Simulation summary

Compound, Space group, Case, Theory, Remark, Result, experiment
monoclinic Ag2SiS3, Cc, -, r2SCAN, signs depend on the cell's orientation, electrooptic constant r13 1.08 pm/V; electrooptic constant r33 -0.97 pm/V; electrooptic constant r31 -0.82 pm/V; electrooptic constant r53 -0.27 pm/V, -
orthorhombic Mg2Au, Pnma, -, r2SCAN, -, linear strain along a (%) per 1% increase in volume 0.74; percent change in lattice parameter b per 1% change in volume 0.04; percent change in lattice parameter c per 1% change in volume 0.22, -
orthorhombic Pd8CuGe2, Immm, -, r2SCAN, -, "mean ε2 over 800–2500 nm (interband only, no Drude term) 46", -
TiTe2 (0001) (P-3m1)/KCl (100) (Fm-3m), -, -, r2SCAN+rVV10, -, minimum atom–atom distance between film and substrate 3.77 Å; potential step due to the interface dipole 0.360 eV, -
orthorhombic Ba2ZnZrS5, Cmc21, -, HSE06 + spin-orbit coupling, -, σ/τ at zero doping and T = 900 K 0.00013 ×10¹⁸ per Ω m s, -
tetragonal Zn2GaPN4, I-4, "aluminum at the zinc position (AlZn), Wyckoff position 2a (0, 0, 0)", HSE06, -, (+1/0) donor level above the valence band 3.84 eV; (+1/0) donor level below the conduction band 0.04 eV, -
tetragonal BeCd2S2Se, I4mm, -, PBEsol, -, theoretical band gap Eg 0.00 eV, -
monoclinic TlVI3, C2/c, -, r2SCAN+U+rVV10, -, modulus of the V atomic spin moment with SO coupling 2.65 Bohr magnetons, -
"CdSnAs2 (100) (I-42d)/ZnSnAs2 (100) (I-42d) heterojunction, fit 3", -, -, r2SCAN+rVV10 with HSE06 band edges, not checked against measurements, VBO (CdSnAs2 relative to ZnSnAs2) -0.02 eV; CBO (CdSnAs2 relative to ZnSnAs2) -0.47 eV, -
monoclinic BaGeS3, C2/m, -, r2SCAN+rVV10, -, theoretical band gap Eg 2.47 eV, -
orthorhombic Sr2RhO5, Pnma, -, r2SCAN shifted to the HSE06 gap, -, "theoretical blueshift of the absorption onset from the bandgap 0.05 eV; direct absorption edge (α = 10 μm⁻¹) 1.75 eV; linear absorption coefficient (direct transitions, 589 nm) 34 per μm; limiting efficiency of a 0.5-micrometre-thick solar cell based on the direct absorption spectrum 29.2 %", -
ScIBr, P21/m, -, r2SCAN+rVV10, -, net magnetization 0.00 μB per atom, -
rhombohedral CdHgTe2, R3m, -, Stillinger-Weber (force field), -, lowest zone-center optical phonon frequency (negative if imaginary) 29.48 1/cm, -
triclinic Y3SbO7, P-1, -, r2SCAN, -, highest lattice vibrational frequency 783 1/cm; centroid of the phonon DOS 348 1/cm; Debye temperature from the mean phonon frequency 667 K; maximum phonon gap 0 1/cm; vibrational zero-point energy 64.7 meV atom⁻¹; isochoric specific heat capacity (298 K) 0.425 kJ/(kg K), -
orthorhombic NbVO5, Pnma, negative charge carriers (e⁻), r2SCAN + spin-orbit coupling, -, 600 K Seebeck coefficient when doped to 1e+18 carriers per cubic centimeter -609 uV/K; 600 K Seebeck coefficient when doped to 1e+19 carriers per cubic centimeter -412 uV/K; 600 K Seebeck coefficient when doped to 1e+20 carriers per cubic centimeter -223 uV/K; 600 K Seebeck coefficient when doped to 1e+21 carriers per cubic centimeter -88 uV/K, -
chalcostibite CuSbS2, -, "interstitial copper (Cu_i), growth conditions most conducive to defect formation", r2SCAN+rVV10 with HSE06 band edges, -, formation energy in the +1 charge state with the Fermi level at the valence band maximum 0.30 eV; formation energy in the 0 charge state with the Fermi level at the valence band maximum 1.79 eV; formation energy in the -1 charge state with the Fermi level at the valence band maximum 2.74 eV, -
monoclinic Se2S, C2, at T = 300 K, r2SCAN+rVV10, -, "median phonon group velocity (heat-carrying modes, minimum-κ direction) 1.0 km/s; median heat-carrier lifetime in the least thermally conductive direction 4.6 ps", -
hexagonal TiCo6P4, P-6m2, -, r2SCAN, "metallic, and in good metals electrons carry most of the heat", ratio of bulk to shear moduli (K/G) 2.21; longitudinal elastic wave velocity (vl) 7.23 km/s; transverse sound velocity 3.84 km/s; Debye velocity 4.29 km/s; θD 574 K; glass limit of κ_lat 1.7 W/(m K), -
orthorhombic Sc3PtGaAl2Ge2, Amm2, -, r2SCAN, -, occupation n_4p per Ga atom 2.4; occupied Ga 4p band centre relative to EF -4.26 eV; occupation n_3p per Al atom 2.3; occupied Al 3p band centre relative to EF -4.46 eV; occupation n_4s per Ge atom 1.3; occupied Ge 4s band centre relative to EF -9.63 eV, -
MgHf3Co4Sb4, P-43m, "double counting: fixed, bands: r2scan, kelvin: 600, wavelength: 5000", r2SCAN+DMFT at 600 K with no U on the anions and a fixed double counting, -, band gap in the paramagnetic state (DMFT optics) 0.0 eV; DMFT-calculated reflectivity R at λ = 5000 nm 85 %; DMFT absorption coefficient at 5000 nm 22.6 per μm; ratio of DMFT to DFT optical spectral weight up to 0.5 eV 80 %; DMFT solar absorptance of a flat surface 59 %; T_vis of a 10 nm metal film from DMFT 28 %, -
SrCaSb4, Pm, -, r2SCAN+rVV10, -, single-crystal elastic constant C11 58.4 GPa; single-crystal elastic constant C12 31.2 GPa; single-crystal elastic constant C13 17.3 GPa; single-crystal elastic constant C22 75.3 GPa; single-crystal elastic constant C23 28.1 GPa; single-crystal elastic constant C33 52.2 GPa, -
Ba2CaCu3O6, P4/mmm, -, r2SCAN+U, -, Drude plasma energy ħΩ_p 2.09 eV; √⟨v_F²⟩ 2.50 ×10⁵ m/s; bulk resistivity × electron mean free path 32.9 ×10⁻¹⁶ Ω m²; lowest Drude plasma frequency 0.17 eV; largest principal value of ωp 2.55 eV; ρλ product along the best axis 22.0 ×10⁻¹⁶ Ω m², -
a-Si0.8Sn0.2O2 deposited on 4H-SiC, -, -, r2SCAN with hybrid band edges, a learned potential made the glass, VBO (4H-SiC relative to Si0.8Sn0.2O2) 3.267 eV, -
(11-20)-oriented hexagonal Ti2CoAl3 surface, P63/mmc, -, r2SCAN, -, work function 4.15 eV, -
orthorhombic TaCu3Po2Se2, Cmm2, -, r2SCAN+rVV10, -, E_f -0.30 eV atom⁻¹, -
AgInSiS4, I-4, -, r2SCAN, signs depend on the cell's orientation, electrooptic constant r41 4.58 pm/V; electrooptic constant r63 3.48 pm/V; electrooptic constant r13 -3.18 pm/V; electrooptic constant r51 -3.01 pm/V, -
(110)-oriented cubic Cu3Al2W2O12 surface, Pn-3, -, r2SCAN+U, may be polar, surface energy 1.61 J/m², -
InSiS, R-3m, -, optB86b-vdW, -, interlayer sliding barrier 1.60 meV Å⁻²; interlayer slip barrier (harder-to-shear interface if there are two) 1.60 meV Å⁻², -
rock-salt InSe, Fm-3m, -, r2SCAN+rVV10, -, E_f -0.56 eV atom⁻¹, InSe (phase not stated): formation enthalpy -120 kJ/mol
3R-WS2, -, -, r2SCAN and r2SCAN+rVV10, -, ε(0) 10.7, -
monoclinic Ba2AuGa, P21/m, -, r2SCAN, -, PDOS(EF) of barium 5d orbitals per eV per atom of Ba 0.54; PDOS(EF) of gold 5d orbitals per eV per atom of Au 0.046; PDOS(EF) of gallium 4s orbitals per eV per atom of Ga 0.021; PDOS(EF) of gallium 4p orbitals per eV per atom of Ga 0.49, -
orthorhombic BaTa2O6, Pbam, at T = 600 K, r2SCAN, -, median mean free path (MFP) of heat-conducting phonons 3.2 nm; median phonon group velocity (heat-carrying modes) 2.8 km/s; median lifetime of the phonons responsible for heat conduction 1.2 ps, -